DFT results

Formula	Space group	Method	Result
hexagonal ScGaO$_{3}$	P6$_{3}$cm, #185	r2SCAN meta-GGA	high-frequency dielectric constant 4.17; ε$_{ionic}$ 10.6; refractive index 2.04; double refraction 0.016; R (below E$_{g}$) 0.117; electronic polarizability volume 6.66 Å³ per formula unit
cubic CuZnSb	F-43m, #216	r2SCAN meta-GGA	average Bader charge of Cu -0.21 e; average Bader charge of Zn 0.39 e; average Bader charge of Sb -0.18 e